Computed values

BaNaS3Sb (space group P2_1/c, no. 14)
functional: r2SCAN+rVV10 and r2SCAN
strongest infrared line: 289 cm-1
strongest infrared line's intensity: 418 km/mol
total infrared intensity: 1758 km/mol
highest polar longitudinal frequency: 351 cm-1

Hf3N4 (hafnium(IV) nitride) (space group C2/m, no. 12)
functional: r2SCAN
strongest infrared line: 257 cm-1
strongest infrared line's intensity: 5868 km/mol
total infrared intensity: 15389 km/mol
highest polar longitudinal frequency: 762 cm-1

SrGa2Se4 (strontium selenogallate) (space group Cccm, no. 66)
functional: r2SCAN+rVV10 and r2SCAN
strongest infrared line: 213 cm-1
strongest infrared line's intensity: 490 km/mol
total infrared intensity: 1405 km/mol
highest polar longitudinal frequency: 282 cm-1

K4PbF6 (potassium lead fluoride) (space group R-3c, no. 167)
functional: r2SCAN
strongest infrared line: 189 cm-1
strongest infrared line's intensity: 691 km/mol
total infrared intensity: 2167 km/mol
highest polar longitudinal frequency: 348 cm-1

MoO3 (molybdenum(VI) oxide) (space group Pc, no. 7)
functional: r2SCAN+rVV10 and r2SCAN
strongest infrared line: 645 cm-1
strongest infrared line's intensity: 1355 km/mol
total infrared intensity: 7402 km/mol
highest polar longitudinal frequency: 1022 cm-1

Er2SiO4Se (space group Pbcm)
functional: r2SCAN
strongest infrared line: 951 cm-1
strongest infrared line's intensity: 948 km/mol
total infrared intensity: 5934 km/mol
highest polar longitudinal frequency: 1007 cm-1

MgV2O5 (space group Cmcm)
functional: PBEsol+U
strongest infrared line: 503 cm-1
strongest infrared line's intensity: 1586 km/mol
total infrared intensity: 5801 km/mol
highest polar longitudinal frequency: 1070 cm-1

MnZrSe3 (manganese zirconium selenide) (space group P2_1/m, no. 11)
functional: r2SCAN+rVV10 and PBEsol+U
strongest infrared line: 104 cm-1
strongest infrared line's intensity: 886 km/mol
total infrared intensity: 2797 km/mol
highest polar longitudinal frequency: 257 cm-1

TlF (space group Pbcm)
functional: r2SCAN+rVV10 and r2SCAN
strongest infrared line: 222 cm-1
strongest infrared line's intensity: 241 km/mol
total infrared intensity: 603 km/mol
highest polar longitudinal frequency: 343 cm-1

olivine-type Ca2S4Sn
functional: r2SCAN+rVV10 and r2SCAN
strongest infrared line: 238 cm-1
strongest infrared line's intensity: 272 km/mol
total infrared intensity: 2449 km/mol
highest polar longitudinal frequency: 406 cm-1

YTiSbO6 (space group P312)
functional: r2SCAN
strongest infrared line: 294 cm-1
strongest infrared line's intensity: 2765 km/mol
total infrared intensity: 9882 km/mol
highest polar longitudinal frequency: 731 cm-1

Sr2HfO4 (strontium hafnium oxide) (space group P4_2/ncm, no. 138)
functional: r2SCAN
strongest infrared line: 206 cm-1
strongest infrared line's intensity: 1803 km/mol
total infrared intensity: 6366 km/mol
highest polar longitudinal frequency: 694 cm-1